Calculated properties

BaCa2As2 [P-3m1] by WC → mean atomic volume 32.1 A^3/atom
CsOsBr6 [R-3m], at 1 GPa by r2SCAN → mean atomic volume 34.7 A^3/atom
CdGaON [Pca21] by r2SCAN+D4 → mean atomic volume 13.3 A^3/atom
AuPdCuSn [I-4m2] by r2SCAN → mean atomic volume 16.3 A^3/atom
InGa6As7 [R3m] by PET-OMAD-S (machine-learned potential) → mean atomic volume 23.5 A^3/atom
L12 FePd3 [Pm-3m] by PBE0 → mean atomic volume 14.5 A^3/atom
ZrTi [Pmc21] by r2SCAN → mean atomic volume 20.4 A^3/atom
Y4PTe3 [I4/mmm] by r2SCAN+rVV10 → mean atomic volume 27.5 A^3/atom